Calculated properties

r2SCAN gives TaNi2Pt (I-4m2) a DOS(EF) (with SOC) of 0.41 per eV per atom and an atomisation energy per atom including spin-orbit effects of 5.99 eV/atom. HSE06 predicts that hexagonal CuNbMo2Se6 (P63/mcm) has a computed smallest direct band-gap energy Eg,dir of 0.96 eV. r2SCAN+rVV10 predicts that monoclinic C5H8O4 (C2/c) has an E_f of -0.6 eV/atom. r2SCAN gives a (111)-oriented cubic MgZrPt2 surface (Fm-3m) (top layer half a layer of Mg, then Pt) a work function of 4.0 eV. r2SCAN+rVV10 with HSE06 band edges predicts that Fm-3m HoAs(100) on I41/amd NbBO4(110) (remark: this method failed a lab check: a barrier's change between two metals on one substrate; 4f levels left out) has an n-type barrier height of 0.452 eV and a p-type barrier height of 3.85 eV. r2SCAN gives monoclinic Pd5PtAg2 (P2/m) an average DOS within approximately ±0.4 eV of the Fermi level of 1.184 states/eV per atom, a maximum zone-centre vibrational frequency of the computational cell of 213.1 cm-1 and an energy relative to the composition-weighted average of Pt3Ag and Pd3Ag in their R-3m forms of -11.09 meV per atom. r2SCAN gives K2Cu(SO4)Cl2 (Pnma) a net magnetization of 0.1 μB per atom. r2SCAN+rVV10 gives 6R-lead(II) iodide (at T = 300 K) a median speed of heat-carrying phonons along the lowest-κ direction of 0.75 km/s and a τ_median of heat carriers along the axis of smallest κ of 20 ps. r2SCAN gives Sr2PO3N (Pnma) (remark: has imaginary modes) a high-frequency dielectric constant of 3.34, a refractive index of 1.83, an optical anisotropy Δn of 0.032, an optical reflectivity at photon energies below Eg of 0.086, an electronic polarisability of 10.2 Å³ per formula unit and a frequency of the highest polar LO mode of 1141 cm-1. PBEsol gives monoclinic PbN3Cl (P21/m) (under uniaxial strain of +0.8% in the [001] direction) a mean atomic volume of 17 Å³/atom. r2SCAN+rVV10 gives cubic Fr2DyAgCl6 (Fm-3m) an electric field gradient Vzz at Fr of 0.00 ×10²¹ V/m², an electric field gradient Vzz at Ag of 0.00 ×10²¹ V/m², an electric field gradient Vzz at Dy of 0.00 ×10²¹ V/m², an electric field gradient Vzz at Cl of 5.72 ×10²¹ V/m², an asymmetry parameter of the electric field gradient at Cl of 0.00 and a Cl quadrupolar coupling constant CQ (absolute value) of 11.3 MHz. the study of a defect (r2SCAN, against HSE06's band edges) gives a V_O center in trigonal BaBi2O6 (P-31m) a formation energy of V_O at midgap in the O-poor limit of 0.83 eV. r2SCAN predicts that hexagonal Hf6ZnSn2 (P-62m) has an unscreened plasma frequency of 3.15 eV, a root mean square (RMS) electron velocity on the Fermi surface of 3.41 ×10⁵ m/s, an electrical resistivity times electron MFP of 17.5 ×10⁻¹⁶ Ω m², a lowest free-carrier plasma energy of 1.90 eV, a highest plasma frequency ωp in any direction of 4.75 eV and a product of bulk resistivity and mean free path (ρ0λ) along the optimal axis of 7.76 ×10⁻¹⁶ Ω m². r2SCAN predicts that orthorhombic La2Ir5Ge4 (Fmmm) has a reflectance (λ = 450 nm) of 43 %, a reflectance (λ = 550 nm) of 48 %, a reflectance (λ = 633 nm) of 53 % and a reflectance (λ = 650 nm) of 55 %. r2SCAN+U predicts that rhombohedral TiVO3 (R-3) has a modulus of elasticity in shear of 89.1 GPa, a Young's modulus of 231 GPa, a Poisson's ratio of 0.30, a density of 4.65 g/cc, an incompressibility K of 188 GPa and an elastic anisotropy (universal index) of 0.28. r2SCAN predicts that tetragonal Sr2Pd4BiAs3 (P-4m2) has an Im ε_inter at ħω = 3 eV of 5.4 and an Im ε_inter at ħω = 5 eV of 6.6.